Simulation summary

[r2SCAN] zirconium titanium nitride Zr2TiN [Immm, No. 71]: reflectance (450 nm) = 48 %, reflectance (550 nm) = 53 %, reflectance (633 nm) = 53 %, reflectance (650 nm) = 54 %
[r2SCAN] SrCu8As4 [I4/m]: reflectance (450 nm) = 44 %, reflectance (550 nm) = 46 %, reflectance (633 nm) = 42 %, reflectance (650 nm) = 42 %
[r2SCAN] Ni2TeSe [Amm2, No. 38]: reflectance (450 nm) = 45 %, reflectance (550 nm) = 57 %, reflectance (633 nm) = 58 %, reflectance (650 nm) = 59 %
[r2SCAN] Ba2SrMg3 intermetallic [P4/mmm, No. 123]: reflectance (450 nm) = 55 %, reflectance (550 nm) = 55 %, reflectance (633 nm) = 51 %, reflectance (650 nm) = 50 %
[r2SCAN] Ca2InSi [P21/m]: reflectance (450 nm) = 44 %, reflectance (550 nm) = 45 %, reflectance (633 nm) = 45 %, reflectance (650 nm) = 44 %
[r2SCAN] magnesium platinum phosphide MgPt5P [P4/mmm, No. 123]: reflectance (450 nm) = 62 %, reflectance (550 nm) = 61 %, reflectance (633 nm) = 61 %, reflectance (650 nm) = 61 %
[r2SCAN] NbS [Cm]: reflectance (450 nm) = 48 %, reflectance (550 nm) = 49 %, reflectance (633 nm) = 51 %, reflectance (650 nm) = 51 %
[r2SCAN+rVV10] Y2InSe [R-3m]: reflectance (450 nm) = 35 %, reflectance (550 nm) = 51 %, reflectance (633 nm) = 56 %, reflectance (650 nm) = 55 %
[r2SCAN] antiperovskite Sm3AlC: reflectance (450 nm) = 58 %, reflectance (550 nm) = 46 %, reflectance (633 nm) = 49 %, reflectance (650 nm) = 49 %
[r2SCAN] La7Sn3 [C2/m]: reflectance (450 nm) = 52 %, reflectance (550 nm) = 55 %, reflectance (633 nm) = 57 %, reflectance (650 nm) = 57 %
[r2SCAN] YMgCu4 intermetallic [F-43m, No. 216]: reflectance (450 nm) = 50 %, reflectance (550 nm) = 61 %, reflectance (633 nm) = 69 %, reflectance (650 nm) = 70 %
[r2SCAN] MgCoPd6 [P4/mmm]: reflectance (450 nm) = 62 %, reflectance (550 nm) = 62 %, reflectance (633 nm) = 66 %, reflectance (650 nm) = 66 %
[r2SCAN] Li2RhGa intermetallic [F-43m, No. 216]: reflectance (450 nm) = 59 %, reflectance (550 nm) = 65 %, reflectance (633 nm) = 67 %, reflectance (650 nm) = 67 %
[r2SCAN] La3Pt8In [R3m]: reflectance (450 nm) = 55 %, reflectance (550 nm) = 55 %, reflectance (633 nm) = 52 %, reflectance (650 nm) = 52 %
[r2SCAN] LiMg2Ir [Fm-3m]: reflectance (450 nm) = 60 %, reflectance (550 nm) = 64 %, reflectance (633 nm) = 67 %, reflectance (650 nm) = 66 %
[r2SCAN] Ca2Ag2In intermetallic [Immm, No. 71]: reflectance (450 nm) = 63 %, reflectance (550 nm) = 70 %, reflectance (633 nm) = 71 %, reflectance (650 nm) = 72 %
[r2SCAN] HfCuIn intermetallic [P63mc, No. 186]: reflectance (450 nm) = 46 %, reflectance (550 nm) = 45 %, reflectance (633 nm) = 49 %, reflectance (650 nm) = 51 %
[r2SCAN] Zr4InC2S [P-6m2, No. 187]: reflectance (450 nm) = 41 %, reflectance (550 nm) = 46 %, reflectance (633 nm) = 49 %, reflectance (650 nm) = 50 %
[r2SCAN] HfCuZnSn [Pmmm]: reflectance (450 nm) = 52 %, reflectance (550 nm) = 52 %, reflectance (633 nm) = 49 %, reflectance (650 nm) = 49 %
[r2SCAN] strontium silver zinc germanide SrAgZn2Ge [Imm2, No. 44]: reflectance (450 nm) = 53 %, reflectance (550 nm) = 52 %, reflectance (633 nm) = 52 %, reflectance (650 nm) = 51 %
[r2SCAN] vanadium iridium silicide V2IrSi [Immm, No. 71]: reflectance (450 nm) = 56 %, reflectance (550 nm) = 55 %, reflectance (633 nm) = 57 %, reflectance (650 nm) = 57 %
[r2SCAN] BaPd2Ga5 intermetallic [Immm, No. 71]: reflectance (450 nm) = 59 %, reflectance (550 nm) = 66 %, reflectance (633 nm) = 67 %, reflectance (650 nm) = 66 %
[r2SCAN] vanadium molybdenum carbide V2Mo2C3 [C2/m, No. 12]: reflectance (450 nm) = 52 %, reflectance (550 nm) = 51 %, reflectance (633 nm) = 54 %, reflectance (650 nm) = 55 %
[r2SCAN] YMo2Si2C [P4/mmm, No. 123]: reflectance (450 nm) = 43 %, reflectance (550 nm) = 55 %, reflectance (633 nm) = 56 %, reflectance (650 nm) = 56 %
[r2SCAN] ScPd3Ga2 intermetallic [P63/mmc, No. 194]: reflectance (450 nm) = 44 %, reflectance (550 nm) = 36 %, reflectance (633 nm) = 51 %, reflectance (650 nm) = 56 %
[r2SCAN] Sc2MnPdC [P4/mmm]: reflectance (450 nm) = 37 %, reflectance (550 nm) = 38 %, reflectance (633 nm) = 43 %, reflectance (650 nm) = 45 %
[r2SCAN] AuAlSn intermetallic [P4/nmm, No. 129]: reflectance (450 nm) = 74 %, reflectance (550 nm) = 75 %, reflectance (633 nm) = 76 %, reflectance (650 nm) = 76 %
[r2SCAN] Zn4Ga5Al2 [C2/m]: reflectance (450 nm) = 84 %, reflectance (550 nm) = 83 %, reflectance (633 nm) = 83 %, reflectance (650 nm) = 83 %
[r2SCAN] Zr3Ru2Cu intermetallic [P4/mmm, No. 123]: reflectance (450 nm) = 45 %, reflectance (550 nm) = 52 %, reflectance (633 nm) = 56 %, reflectance (650 nm) = 57 %
[r2SCAN+rVV10] bismuth iodide Bi9I2 [P21/m, No. 11]: reflectance (450 nm) = 64 %, reflectance (550 nm) = 57 %, reflectance (633 nm) = 54 %, reflectance (650 nm) = 53 %
[r2SCAN] ZrCu3Si2 [C2/m]: reflectance (450 nm) = 49 %, reflectance (550 nm) = 50 %, reflectance (633 nm) = 49 %, reflectance (650 nm) = 49 %
[r2SCAN] Ca5Pd6In intermetallic [Immm, No. 71]: reflectance (450 nm) = 47 %, reflectance (550 nm) = 57 %, reflectance (633 nm) = 69 %, reflectance (650 nm) = 70 %